Calculations on VO [Pmmn] with r2SCAN+U yield a mean free path at which the normalized cumulative κph reaches 0.5 at 300 K in r²SCAN+U BTE calculations of 76.3 nm and a four-phonon contribution to the total scattering rate of heat-carrying phonons at 300 K (BTE, r2SCAN+U) of 6.0 %.
Calculations on GaCrTeO6 [P42nm] with r2SCAN+U yield a mean free path at which the normalized cumulative κph reaches 0.5 at 300 K in r²SCAN+U BTE calculations of 98.6 nm, a four-phonon contribution to the total scattering rate of heat-carrying phonons at 300 K (BTE, r2SCAN+U) of 3.0 % and an enhancement of lattice thermal conductivity by isotopic purification at 300 K (r2SCAN+U) of 2.7 %.